Calculated properties

compound; symmetry; functional; remark; net magnetic moment per formula unit [μB]
sodium technetium bromide (NaTcBr5); No. 15; r2SCAN+rVV10; -; 0.00
manganese bismuth chloride (Mn2BiCl); No. 156; r2SCANh; -; 0.00
Ti-Rh-Ni compound Ti4Rh5Ni; No. 123; DFT (PBEsol); -; 0.24
lithium silver iridium fluoride (LiAgIrF6); No. 15; DFT (r2SCAN); -; 1.00
Si2ON2; Ima2; DFT (r2SCAN); -; 0.00
AgAsNa4Se; No. 74; DFT (r2SCAN); -; 0.00
Nb3P2Te2; No. 166; r2SCAN+rVV10; -; 0.00
barium yttrium aluminum oxide (Ba3YAl2O8); No. 13; DFT (r2SCAN); -; 1.00
strontium chromium oxide (Sr2Cr2O7); No. 12; r2SCAN+U; -; 0.00
cadmium zinc tin nitride (CdZn2Sn3N6); No. 7; r2SCAN+rVV10; -; 0.00
manganese iron silicide (MnFe2Si); No. 225; HLE17; other calculations of this phase find no net moment; 6.83
GeNb2O5S; No. 9; r2SCANh; -; 0.00
Cu3LaO12Ta2Tc2; No. 201; r2SCAN+U; -; 0.00
potassium manganese phosphide (KMn2P2); No. 164; DFT (r2SCAN); -; 0.00
Ge3SiTm4; No. 25; DFT (r2SCAN); 4f moments left out; 0.00
Ba4F6O; No. 137; r2SCAN+rVV10; -; 0.00